Calculated properties

LaGeS3 (P21/c), (001) surface, ending in S over GeS, from the bulk band edges | r2SCAN | surface electron affinity: 3.8 eV
W$_{2}$NbZrGe$_{2}$ (P4mm) | PBEsol (remark: without LO-TO splitting) | top optical phonon: 265 cm-1
P63/mmc Co(10-11) on R-3m Ba3As2O8(01-12) | r2SCAN+rVV10 with HSE06 band edges (remark: this method failed a lab check: a barrier's change between two metals on one substrate) | electron barrier: 2.07 eV | hole barrier: 4.20 eV
K3EuP2O8 (P21/m), at 300 K | r2SCAN | lattice thermal conductivity within one 100 nm grain (a): 0.83 W/(m K) | lattice thermal conductivity within one 100 nm grain (b): 1.2 W/(m K) | lattice thermal conductivity within one 100 nm grain (c): 1.1 W/(m K)
Cs$_{3}$U$_{2}$O$_{10}$P (C2/c) | r2SCAN | mean Bader basin volume (Cs): 36.9 Å³ | mean Bader basin volume (U): 14.8 Å³ | mean Bader basin volume (P): 2.8 Å³ | mean Bader basin volume (O): 17.1 Å³
AuTaTi$_{2}$ (P4/mmm) | r2SCAN | resistivity times mean free path along worst axis: 11.3 ×10⁻¹⁶ Ω m²
PbTl$_{4}$I$_{6}$ (Pbam) | r2SCAN+rVV10 | nearest neighbours (Pb–I): 3.19 Å | nearest neighbours (Tl–I): 3.38 Å
ZnCuP$_{2}$O$_{7}$ (P$\bar{1}$), calculated at 600 K | r2SCAN | median speed (heat carriers along the best direction): 2.3 km/s | median lifetime (heat carriers along the best direction): 3.1 ps